compound; space group; system; method; remark; result
AgF₆MgNa₂; P2₁/c; -; r²SCAN; -; asymptotic Curie temperature -3.4 K
NaAgAu2Ti2O6; C2/m; -; HSE06; -; calculated bandgap energy 1.99 eV
GeInPt; C2/m; -; r²SCAN; -; Fermi-level density of states 0.32 per eV per atom
Li₃Sc₂Te₆Y; C2/m; -; r2SCAN+rVV10 shifted to the HSE06 gap; -; "static refractive index n(0) 2.88; electronic contribution to the dielectric constant 8.30; refractive index at a wavelength of 589 nm 3.60; double refraction at long wavelengths 0.202; birefringence (λ = 589 nm) 0.665; E_onset (direct absorption, α = 1/μm) 2.14 eV"
B₈C₄Nb₂TiV₉; Cmmm; -; r²SCAN; -; total magnetic moment per atom 0.00 μB per atom
Ca3Ni4Si4N3; I4/mmm; -; r²SCAN; -; ρλ along the worst axis 83.2 ×10⁻¹⁶ Ω m²
Zr3Ni2Cu4; P-62m; -; r²SCAN; -; "average Bader volume of Zr 13.9 Å³; average Bader volume of Ni 16.6 Å³; average Bader volume of Cu 14.9 Å³"
WO2; Fm-3m; -0.5% biaxial strain in the (001) plane; HSE06; -; wavenumber of the lowest-lying optical phonon at the Brillouin zone centre (negative if imaginary) -203.2 1/cm
BaCeO₆SrZr; P1̄; -; r²SCAN; -; "average QTAIM charge of Ba 1.56 e; average QTAIM charge of Sr 1.63 e; average QTAIM charge of Ce 2.32 e; average QTAIM charge of Zr 2.64 e; average QTAIM charge of O -1.36 e"
CrWO4; Cmmm; -; PBEsol+DMFT at 600 K; -; share of the density of states projected onto magnetic ions at the poorer gap edge in dynamical mean-field theory (0 if there is no gap or a wide band sets it) 0.00 %
MgTe; Pm-3n; (221) surface; r2SCAN+rVV10; -; E_surf 0.30 J m⁻²
amorphous Sn–Ge–Se (14 at.% Sn, 28 at.% Ge and 58 at.% Se); -; -; r2SCAN+rVV10; a learned potential made the glass; "mass density ρm 4.831 g/cm³; tensile modulus 21.569 GPa; mean number of nearest neighbours 2.817; mean bond length ⟨d⟩ 2.523 angstrom; formation energy relative to the pure elements -0.247 eV/atom"
As₁₂Fe₄Y; Im3̄; -; r²SCAN; -; "zz component of the Y electric-field-gradient tensor in its principal axis system 0.00 ×10²¹ V/m²; zz component of the Fe electric-field-gradient tensor in its principal axis system 3.74 ×10²¹ V/m²; quadrupole asymmetry parameter for iron 0.00; zz component of the As electric-field-gradient tensor in its principal axis system -15.4 ×10²¹ V/m²; quadrupole asymmetry parameter for arsenic 0.39; magnitude of the As quadrupole coupling constant 116 MHz"
Ni₂W (015) surface; Immm; spin-restricted; r²SCAN; -; work function Φ 5.06 eV
La₃MgO; Pm3̄m; -; SevenNet-l3i5 (machine-learned potential); -; "polycrystalline shear modulus in the Voigt-Reuss-Hill approximation 19.13 GPa; polycrystalline Young's modulus (Hill) 51.52 GPa; elastic tensor component C11 85.15 GPa; elastic tensor component C12 41.37 GPa; elastic tensor component C44 17.48 GPa; ν_VRH 0.347"
Ag₂Au₆Sn; C2/m; -; r²SCAN; -; ρλ along the worst axis 16.6 ×10⁻¹⁶ Ω m²